First-principles data

According to r2SCAN+rVV10, C10H24CdCl2N4S2 (space group P-1, triclinic) has an effective mass mn* for electrons 17° away from the a axis of 1.4 m_e and an electron effective mass at 6° from the b axis of 6.4 m_e.
According to r2SCAN+rVV10, Hf in dilute solid solution in BaAs3 (space group C2/m, monoclinic) (remark: it replaces Ba) has an enthalpy of solution at saturation of 2.97 eV and a volume difference relative to the pure host of -15.2 Å³ per solute atom.
According to r²SCAN, Nb5AlSb2 (space group I4/mcm, tetragonal) has an unsigned quadrupole coupling constant (QCC) of Sb of 193 MHz and a max. NQR freq. (Sb) of 56.3 MHz.
At the mBEEF level, Ba2CaRuO6 (space group I4/m, tetragonal) (remark: not the ground state) shows a computed energy gap of 0.00 eV.
At the r²SCAN level, MgAl2HfN4 (space group Pc, monoclinic) shows a static dielectric constant κ of 9.4.
According to r²SCAN, Hf3GeAs2 (space group Immm, orthorhombic) has a Hf-5d N(EF) per eV per Hf atom of 0.62, a Ge-4s N(EF) per eV per Ge atom of 0.009, a Ge-4p N(EF) per eV per Ge atom of 0.13, an As-4s N(EF) per eV per As atom of 0.010 and an As-4p N(EF) per eV per As atom of 0.11.
According to r2SCAN+U, FeTi2O5 (space group Cmcm, orthorhombic) (T/K = 600) has a cubic force at classical thermal amplitudes (% of harmonic) of 20, a 100 × τ_4ph⁻¹/τ_total⁻¹ for heat-carrying modes of 16 and a percentage contribution of tunneling to thermal conductivity of 24.
According to DFT-LDA, ordered Al0.6In0.4N (space group Immm, orthorhombic) (in the unit cell of Sc3In2N5) has an orientationally averaged effective hole mass (harmonic average) of 0.622 m_e.
At the HSE level, MgCdZnS3 (space group P3m1) (-1.2% biaxial strain in the (0001) plane) shows a computed energy gap of 2.70 eV.
According to HSE, a Ga-on-Te antisite defect (Ga_Te) in Ga2Te3 (space group Cc, monoclinic) (4a site at (0.13, 0.42, 0.36)) (remark: further charges may be stable) has a trap level Et − Ev (+/−) of 0.68 eV and a trap depth Ec − Et (+/−) of 0.67 eV.
According to r²SCAN, Mg6InGa3 (space group P21/m) has a computed energy gap of 0.00 eV.
According to HSE, Zr2SnSe3Te3 (space group P3m1, trigonal) has a computed energy gap of 0.00 eV.
At the HSE level, BaSr6PbBe4Ti7O26 (space group Cm, monoclinic) shows a computed minimum vertical gap between the valence and conduction bands of 3.47 eV and a computed band gap with SOC of 3.15 eV.
At the r²SCAN level, Ba(N3)Cl (space group P21/m) shows an E_f of -1.08 eV atom⁻¹.
At the r2SCAN+U level, Cs2UI5Br (space group Cm, monoclinic) shows an energy above the ground-state hull of 1 meV atom⁻¹ and a mass density of 4.72 g/cm³.
According to r2SCAN+rVV10, ZnGa2SnP4 (space group I-4, tetragonal) (temperature: 300) has a highest principal lattice thermal conductivity (LTC) at 300 K from an r2SCAN phonon BTE calculation of 49.55 W m-1 K-1, an isotropic average of the lattice thermal conductivity tensor at 300 K without isotopic disorder (phonon Boltzmann equation, r2SCAN meta-GGA) of 55.73 W m-1 K-1, a proportion of heat-carrying phonon scattering due to four-phonon interactions in an r2SCAN BTE calculation at 300 K of 12.2 %, a phonon mean-free-path at a normalised accumulated thermal conductivity of 0.5 at 300 K (Peierls–Boltzmann equation, r²SCAN) of 513.0 nm, a lattice thermal conductivity along the a axis at 300 K from the Boltzmann transport equation with r2SCAN of 49.55 W m-1 K-1 and a κ_lat,b (300 K, BTE, r2SCAN) of 49.55 W m-1 K-1.